Computed values

Task: estimate the r2SCAN+rVV10 result for Y₅GaTe₄ (I4/m, No. 87).
Answer: N(EF) 0.36 per eV per atom

Q: What does DFT-r2SCAN give for Zr₃AgN (Cmcm, No. 63)?
A: The N(EF) is 0.66 per eV per atom.

Task: estimate the DFT-r2SCAN result for Ba₃Cu₄P₄ (P3̄m1, No. 164).
Answer: N(EF) 0.45 per eV per atom

Q: What does DFT-r2SCAN give for HfFeAl (Imma)?
A: The N(EF) is 0.53 per eV per atom.

Task: estimate the DFT-r2SCAN result for Mg3Ni4In (P4/mmm).
Answer: N(EF) 0.49 per eV per atom

Task: estimate the DFT-r2SCAN result for Hf₂Co₂PdAl₅ (P4/mbm, No. 127).
Answer: N(EF) 0.34 per eV per atom

Q: What does DFT-r2SCAN give for Ti₄InSn (C2/m, No. 12)?
A: The N(EF) is 0.64 per eV per atom.

Q: What does DFT-r2SCAN give for Sc₂P (Pnma, No. 62)?
A: The N(EF) is 0.67 per eV per atom.

Task: estimate the DFT-r2SCAN result for NaLi₄Pa₃Se₈ (R3̄m, No. 166).
Answer: N(EF) 0.41 per eV per atom

Task: estimate the DFT-r2SCAN result for NiCu₃ (Pmmn, No. 59).
Answer: N(EF) 0.40 per eV per atom

Task: estimate the DFT-r2SCAN result for Ti₆As₂O (C2/m, No. 12).
Answer: N(EF) 0.64 per eV per atom

Task: estimate the DFT-r2SCAN result for PdIr2F9 (P321).
Answer: N(EF) 0.36 per eV per atom

Task: estimate the DFT-r2SCAN result for ScIr4B4 (P42/nmc).
Answer: N(EF) 0.42 per eV per atom

Q: What does DFT-r2SCAN give for TiFeCoSn (F4̄3m, No. 216)?
A: The N(EF) is 0.32 per eV per atom.

Q: What does DFT-r2SCAN give for La₂Pd₄Ga₃Al (P4̄m2, No. 115)?
A: The N(EF) is 0.68 per eV per atom.

Q: What does DFT-r2SCAN give for Mg₁₆AgAl₁₂ (R3m, No. 160)?
A: The N(EF) is 0.30 per eV per atom.

Q: What does DFT-r2SCAN give for LaAgZn₃ (P6₃/mmc, No. 194)?
A: The N(EF) is 0.54 per eV per atom.

Task: estimate the r2SCAN+rVV10 result for Ba2PdPtBi4 (Amm2).
Answer: N(EF) 0.34 per eV per atom

Task: estimate the DFT-r2SCAN result for Rh₂Ta₉S₆ (P6̄2m, No. 189).
Answer: N(EF) 0.38 per eV per atom

Q: What does DFT-r2SCAN give for Au₃Sn₄As (Cmmm, No. 65)?
A: The N(EF) is 0.41 per eV per atom.

Q: What does DFT-r2SCAN give for LaPd4S2 (P42/mnm)?
A: The N(EF) is 0.46 per eV per atom.

Task: estimate the DFT-r2SCAN result for LaRhZn₂ (Pmmn, No. 59).
Answer: N(EF) 0.41 per eV per atom

Task: estimate the DFT-r2SCAN result for HfPdAl (Pnma, No. 62).
Answer: N(EF) 0.56 per eV per atom

Q: What does DFT-r2SCAN give for K (Cmcm)?
A: The N(EF) is 0.74 per eV per atom.